Simulation summary

wurtzite HgSe by r²SCAN+D4 -> cell volume V (4 atoms) 116.9 Å³, volume per atom 29.23 Å³
Hf4CB3 (P4/mmm) by DFT (LDA) -> unit-cell volume (Z = 1) 104.4 Å³
AuPdSrSiGe (C2) by r²SCAN+SOC -> conventional cell volume 197.5 Å³, number of atoms in the cell 10
LiMnI4 (P2/m) by r²SCAN+rVV10 -> volume of the conventional unit cell 191.2 Å³, number of formula units Z 1
Nb2V2CN3 (Cmmm) by PET-MAD-S 1.6 (machine-learned potential) -> unit cell volume (Z = 2) 159.4 Å³
ScSb3S2Se2Te2 (Cm) by r²SCAN+D3(BJ) -> unit cell volume 560.2 Å³, number of formula units Z 2, volume per atom 28.01 Å³
TiCoLa2S5 (Pnnm) by r²SCAN+rVV10 -> unit cell volume 727.2 Å³, number of atoms in the cell 36
BaCdGa (P-6m2) by r²SCAN+rVV10 -> unit cell volume 90.24 Å³, number of atoms in the cell 3, volume per atom 30.08 Å³